Calculated properties

Task: estimate the r2SCAN result for Ca1 Nd1 O2 (space group #141).
Answer: least plasma energy over polarisations 4.50 eV, ratio of the second-greatest to the greatest of the three principal plasma energies 1, share of sunlight that a flat surface absorbs 29 %, transmittance of daylight through a film 10 nm thick 78 %, plasmonic quality −ε1/ε2 at 633 nm 1.73 and reflectance at 633 nm 77 %

Task: estimate the r2SCAN result for Ca9 Pd1 (space group #162).
Answer: least plasma energy over polarisations 3.23 eV, ratio of the second-greatest to the greatest of the three principal plasma energies 1, share of sunlight that a flat surface absorbs 24 %, transmittance of daylight through a film 10 nm thick 66 %, plasmonic quality −ε1/ε2 at 633 nm 2.31 and reflectance at 633 nm 79 %

Q: What does r2SCAN give for N18 Sc8 Ti9 Zn1 (space group #166)?
A: The least plasma energy over polarisations is 3.28 eV, the ratio of the second-greatest to the greatest of the three principal plasma energies is 1, the share of sunlight that a flat surface absorbs is 49 %, the transmittance of daylight through a film 10 nm thick is 68 %, the plasmonic quality −ε1/ε2 at 633 nm is 0.00 and the reflectance at 633 nm is 18 %.

Task: estimate the r2SCAN result for Bi1 Ca5 O5 (space group #123).
Answer: least plasma energy over polarisations 0.19 eV, ratio of the second-greatest to the greatest of the three principal plasma energies 1, share of sunlight that a flat surface absorbs 39 %, transmittance of daylight through a film 10 nm thick 97 %, plasmonic quality −ε1/ε2 at 633 nm 1.46 and reflectance at 633 nm 68 %

Q: What does r2SCAN give for F3 O9 Ta1 W3 (space group #155)?
A: The least plasma energy over polarisations is 3.38 eV, the ratio of the second-greatest to the greatest of the three principal plasma energies is 0.90, the share of sunlight that a flat surface absorbs is 64 %, the transmittance of daylight through a film 200 nm thick is 4 %, the plasmonic quality −ε1/ε2 at 555 nm is 0.00 and the reflectance at 555 nm is 12 %.

Q: What does r2SCAN give for Ag1 Al5 Cd7 Ga27 N32 (space group #156) (wavelength: 555, thickness: 200)?
A: The least plasma energy over polarisations is 0.00 eV, the ratio of the second-greatest to the greatest of the three principal plasma energies is 1, the reflectance at 555 nm is 27 %, the plasmonic quality −ε1/ε2 at 555 nm is 0.06, the lightness L* is 61 and the redness a* is 10.

Q: What does r2SCAN give for Ca1 H6 Ni2 Sr1 (space group #123)?
A: The least plasma energy over polarisations is 4.84 eV, the ratio of the second-greatest to the greatest of the three principal plasma energies is 1, the share of sunlight that a flat surface absorbs is 42 %, the transmittance of daylight through a film 200 nm thick is 4 %, the plasmonic quality −ε1/ε2 at 555 nm is 0.00 and the reflectance at 555 nm is 14 %.

Q: What does r2SCAN give for Sr3Sc4O8 (space group R-3m)?
A: The least plasma energy over polarisations is 3.51 eV, the ratio of the second-greatest to the greatest of the three principal plasma energies is 1, the share of sunlight that a flat surface absorbs is 53 %, the transmittance of daylight through a film 10 nm thick is 97 %, the plasmonic quality −ε1/ε2 at 633 nm is 0.62 and the reflectance at 633 nm is 36 %.

Task: estimate the r2SCAN result for Al1 N8 Si2 Ti4 (space group #160).
Answer: least plasma energy over polarisations 0.06 eV, ratio of the second-greatest to the greatest of the three principal plasma energies 1, share of sunlight that a flat surface absorbs 48 %, transmittance of daylight through a film 200 nm thick 10 %, plasmonic quality −ε1/ε2 at 555 nm 0.00 and reflectance at 555 nm 8 %

Task: estimate the r2SCAN result for F8 N3 O5 Ti8 (space group #123).
Answer: least plasma energy over polarisations 2.55 eV, ratio of the second-greatest to the greatest of the three principal plasma energies 1, share of sunlight that a flat surface absorbs 58 %, plasmonic quality −ε1/ε2 at 555 nm 0.00 and reflectance at 555 nm 10 %

Task: estimate the r2SCAN result for Mg14Ti7O12N9 (space group P3m1).
Answer: least plasma energy over polarisations 0.00 eV, ratio of the second-greatest to the greatest of the three principal plasma energies 1, share of sunlight that a flat surface absorbs 58 %, transmittance of daylight through a film 200 nm thick 19 %, plasmonic quality −ε1/ε2 at 555 nm 0.00 and reflectance at 555 nm 7 %